Computed values

Compound, Space group, Case, Functional, Result
La6RuRhIn2, R-3, -, r²SCAN, average QTAIM atomic volume of La 27.7 Å^3; average QTAIM atomic volume of Ru 27.7 Å^3; average QTAIM atomic volume of Rh 28.3 Å^3; average QTAIM atomic volume of In 52.2 Å^3
Ti3Au2Ga, P4/mmm, -, r²SCAN, minimum Ti–Ga interatomic distance 2.79 Å; minimum Ti–Au interatomic distance 2.86 Å
rhombohedral bismuth iron oxide, -, "P incorporated on the Bi sublattice (P_Bi), 1 of 8 replaced", r²SCAN+rVV10, net μ_spin per cell 0.000 μB; largest local spin magnetic moment μ_spin 3.895 μB
copper gallium vanadium oxide (Cu₃GaV₄O₁₄), P1, -, r²SCAN+U, average QTAIM atomic volume of Cu 11.1 Å^3; average QTAIM atomic volume of Ga 8.1 Å^3; average QTAIM atomic volume of V 7.5 Å^3; average QTAIM atomic volume of O 15.4 Å^3
Ca₂PdPt intermetallic, Fm3̄m, -, r²SCAN, real part ε1 of the complex permittivity for 633 nm light -14; imaginary part of the dielectric function at 633 nm 12
Cu3MgFe4O12, Im-3, -, r²SCAN+U, total magnetic moment per atom 0.00 μB/atom
FIrS, R3m, -, r²SCAN+rVV10, K/G 1.93; compressional wave velocity 3.46 km s⁻¹; vt 1.92 km s⁻¹; vm 2.14 km s⁻¹; θ_Debye 254 K; κ_min 0.65 W/m-K
sodium silver gallium chloride (NaAg₂GaCl₆), R3, -, HSE, calculated electronic band gap 3.62 eV